| Crystal | Symmetry | System | Theory | Remark | E_vac − E_CBM [eV] |
|---|---|---|---|---|---|
| (10-10)-oriented Cr3InMn2Se8 surface | R-3m | terminated by a half-occupied layer of Cr2Se4 over Se, from the bulk band edges | r2SCAN | - | 5.11 |
| (101)-oriented cristobalite-like GeSe2 surface | I-42d | terminated by a half-occupied layer of Se over Se and Ge, from the bulk band edges | r²SCAN+rVV10 | - | 4.21 |
| (100)-oriented AsCd2P3Si2 surface | C2 | terminated by a half-occupied layer of AsP over CdSi, from the bulk band edges | HSE06 | - | 4.01 |
| (010)-oriented Cu2SnTe3 surface | Imm2 | 19.3 Å thick | HSE06 | doubtful | 4.54 |
| (001)-oriented C20H26O16Zn2 surface | P-1 | terminated by 2 H over O, from the bulk band edges | r²SCAN+rVV10 | - | 3.19 |
| Mg3In2Se6 | R3 | (11-20) surface, ending in Se (out of MgSe) over Mg2Se (out of Mg2Se2) and In2Se3, from the bulk band edges | HSE06 | - | 4.31 |
| FeAsS | P21/c | (001) surface, ending in As over S, from the bulk band edges | HSE06 | - | 4.25 |
| (110)-oriented HfOS surface | P2_13 | terminated by S over HfOS, from the bulk band edges | r2SCAN | - | 3.49 |
| (012)-oriented C20H28N8Na2NiO6 surface | P-1 | terminated by H (out of 3 H) over NH (out of CNH), C (out of C2NH2), CH, CNH2 (out of C2NH2), OH, C (out of CNH), C2O, 2 H (out of 3 H) and Na, from the bulk band edges | HSE06 | - | 2.37 |
| FeSeS | Pmn21 | (001) surface, ending in Se over Fe, from the bulk band edges | r2SCAN | - | 4.67 |
| (110)-oriented Cu2S2Se2SiZn surface | C2 | terminated by a half-occupied layer of Zn over S, from the bulk band edges | r2SCAN | - | 3.97 |
| (10-11)-oriented Ir2P2Sr surface | P3_221 | terminated by a half-occupied layer of Ir over P, Ir and P, from the bulk band edges | r2SCAN | - | 3.84 |
| (100)-oriented Al4As4GaSb surface | I-4m2 | 6.1 Å thick | SCAN+rVV10 | - | 5.00 |
| Bi4SnTe7 | P-3m1 | (0001) surface, ending in Te over Bi, Te and Bi, from the bulk band edges | r²SCAN+rVV10 | - | 4.44 |
| CGe9 | - | thin film exposing the (010) face, ~8 Å thick | LDA | - | 4.64 |
| (100)-oriented LaPS surface | Pnma | terminated by P over LaS, from the bulk band edges | r2SCAN | - | 3.50 |
| La2ZrS5 | Pnma | (001) surface, ending in 3 S over S, Zr, La2S, La2S, Zr, S, 3 S and 2 S, from the bulk band edges | r2SCAN | - | 4.50 |
| (11-20)-oriented F6Mg2Sr surface | P-31m | 10.5 Å thick | HSE06 | - | 1.71 |
| (10-1)-oriented CuO7Rb4Si2 surface | P-1 | terminated by Rb over Rb and 2 O, from the bulk band edges | HSE06 | - | 0.47 |
| (100)-oriented O5Ti2V surface | C2/c | terminated by a half-occupied layer of VO over O, from the bulk band edges | r²SCAN+U | - | 3.62 |
| (11-20)-oriented AlAsGaP surface | R3m | terminated by AlAsGaP over AlAsGaP, from the bulk band edges | HSE06 | - | 3.63 |
| (110)-oriented Ag2S3Te surface | Cmc2_1 | terminated by 2 S over Ag, from the bulk band edges | r²SCAN+rVV10 | - | 3.86 |
| (10-10)-oriented AlGd3S7Zn surface | P6_3 | terminated by a half-occupied layer of Zn over S, from the bulk band edges | HSE06 | - | 3.18 |
| (013)-oriented Ba2CaF6 surface | Immm | terminated by F over 2 F, from the bulk band edges | r2SCAN | - | 0.53 |